First-principles data

Calculations on Pd2Au3In8 (Cmmm) with PBEsol yield a unit cell volume of 554.9 Å³, a number of atoms in the cell of 26 and a volume per atom of 21.34 Å³.
Calculations on trigonal Cs₃CaCu₂F₉ (P3̄m1) with r2SCAN yield a volume of the unit cell of 236.7 Å³ and a number of atoms in the cell of 15.
Calculations on orthorhombic TiV₂NbO₈ (C222) with SevenNet-l3i5 (machine-learned potential) yield a unit cell volume (24 atoms) of 292.9 Å³ and a volume per atom of 12.21 Å³.
With PET-OMAD-S (machine-learned potential), we obtain for cubic CsRbZrCl₆ (F4̄3m) a volume of the conventional unit cell of 1072 Å³, a number of atoms in the cell of 36 and a volume per atom of 29.79 Å³.
With r2SCAN+U+rVV10, we obtain for NaVMoCl6 (P312) a volume of the conventional unit cell (9 atoms) of 218.3 Å³ and a volume per atom of 24.26 Å³.
Calculations on orthorhombic Cs₃RbGe₂Cl₆Br₂ (Amm2) with PET-OMAD-S (machine-learned potential) yield a volume of the unit cell (28 atoms) of 931.9 Å³.
Calculations on tetragonal WSiO₄ (I4₁md) with HISS yield a cell volume of 222.3 Å³ and a number of atoms in the cell of 24.
With MACE-MPA-0 (machine-learned potential), we obtain for tetragonal Gd₂MnCoPb₂ (P4̄m2) a volume of the unit cell of 145.3 Å³, a number of atoms in the cell of 6 and a volume per atom of 24.22 Å³.